MnFe3Se4 [P-42m]
functional: HSE06
remark: doubtful
unit cell volume: 199.5 Å³
number of atoms in the cell: 8

In2Al6As6BiSb [Cm]
functional: MACE-MPA-0+D3(BJ) (machine-learned potential)
unit cell volume: 826.6 Å³
number of atoms in the cell: 32

beta-Ti<sub>3</sub>Au
functional: N12
unit cell volume (8 atoms): 128.7 Å³
volume per atom: 16.08 Å³

SrNi<sub>2</sub>F<sub>6</sub> [P-31m, trigonal]
functional: SevenNet-0 (machine-learned potential)
unit cell volume (Z = 1): 128.8 Å³
volume per atom: 14.31 Å³

Ni<sub>6</sub>BBi<sub>2</sub> [Fm-3m, cubic]
functional: PBEsol
unit cell volume: 462.1 Å³
number of atoms in the cell: 36
volume per atom: 12.84 Å³

TiSe<sub>2</sub> [Fd-3m, cubic]
functional: LDA
unit cell volume: 975.9 Å³
number of atoms in the cell: 48
volume per atom: 20.33 Å³

1T-TiSSe
functional: r2SCAN+D3(BJ)
unit cell volume: 61.30 Å³
number of atoms in the cell: 3

CeNiB4 [Cmmm]
functional: r2SCAN
unit cell volume (24 atoms): 241.4 Å³

Si<sub>15</sub>As<sub>11</sub> [P2/m, monoclinic]
functional: r2SCAN
unit cell volume (52 atoms): 1356 Å³
volume per atom: 26.07 Å³

Ru<sub>2</sub>CoSn [Fm-3m, cubic]
functional: SevenNet-l3i5 (machine-learned potential)
unit cell volume (Z = 4): 234.6 Å³
volume per atom: 14.66 Å³

TiBeC [P4/nmm, tetragonal]
functional: r2SCAN
unit cell volume: 51.72 Å³
number of atoms in the cell: 6

KTlTe [Pnma, orthorhombic]
functional: PET-MAD-S 1.6 (machine-learned potential)
unit cell volume (Z = 4): 455.2 Å³
volume per atom: 37.93 Å³

CuCrHfSe4 [Imma]
functional: r2SCAN
unit cell volume: 607.9 Å³
number of formula units Z: 4

RhCu<sub>2</sub>Zn<sub>4</sub> [I4/mmm, tetragonal]
functional: PBEsol
unit cell volume (Z = 2): 196.2 Å³
volume per atom: 14.02 Å³

V<sub>2</sub>MoO<sub>5</sub> [Cc, monoclinic]
functional: r2SCAN+U
unit cell volume (32 atoms): 350.7 Å³

ZrInSeS [R3m, rhombohedral]
functional: r2SCAN-L
unit cell volume (hexagonal axes): 298.9 Å³
number of atoms in the cell: 12
volume per atom: 24.90 Å³

Na<sub>2</sub>TlBiI<sub>4</sub>Br<sub>2</sub> [P1, triclinic]
functional: PET-OMat-S (machine-learned potential)
unit cell volume: 412.3 Å³
number of formula units Z: 1

YTaN [R-3m]
functional: r2SCAN
unit cell volume (hexagonal axes, 18 atoms): 294.5 Å³
volume per atom: 16.36 Å³

C<sub>2</sub>F<sub>6</sub>S [P2<sub>1</sub>/m, monoclinic]
functional: LDA
unit cell volume (18 atoms): 222.1 Å³

Sc<sub>2</sub>AlN<sub>3</sub> [P-3m1, trigonal]
functional: r2SCAN
unit cell volume: 124.0 Å³
number of formula units Z: 2

WPd<sub>12</sub> [Im-3, cubic]
functional: PBEsol
unit cell volume: 393.5 Å³
number of atoms in the cell: 26

cubic CsSnCl3 [Pm-3m]
functional: RPBE
unit cell volume (Z = 1): 190.4 Å³

LaNi<sub>2</sub>In [R-3m, rhombohedral]
functional: SevenNet-0 (machine-learned potential)
unit cell volume (hexagonal axes): 242.7 Å³
number of atoms in the cell: 12

NaCl-type CrC
functional: HSE06
unit cell volume (8 atoms): 71.01 Å³

CaGa2S4 [Cccm]
functional: r2SCAN
unit cell volume: 621.0 Å³
number of formula units Z: 4
volume per atom: 22.18 Å³

CuAlSe2 [R3m]
functional: r2SCAN
unit cell volume (hexagonal axes): 262.0 Å³
number of atoms in the cell: 12
volume per atom: 21.83 Å³

PbS [P63/mmc]
functional: LDA
unit cell volume (4 atoms): 103.0 Å³

FeCu [P4/mmm, tetragonal]
functional: r2SCAN
unit cell volume: 23.60 Å³
number of formula units Z: 1
volume per atom: 11.80 Å³

MgLa<sub>2</sub> [Fmmm, orthorhombic]
functional: PET-OMat-S (machine-learned potential)
unit cell volume (Z = 4): 399.7 Å³

AgMnSbO4F2 [P21/c]
functional: r2SCAN+U+rVV10
unit cell volume (Z = 4): 408.2 Å³
volume per atom: 11.34 Å³

LiAgSO4 [I-4]
functional: r2SCAN+rVV10
unit cell volume: 170.0 Å³
number of formula units Z: 2

(CPSF<sub>6</sub>)(C<sub>2</sub>PF<sub>6</sub>)(C<sub>2</sub>SF<sub>6</sub>)<sub>14</sub> [P1, triclinic]
functional: r2SCAN+rVV10
unit cell volume: 1866 Å³
number of formula units Z: 1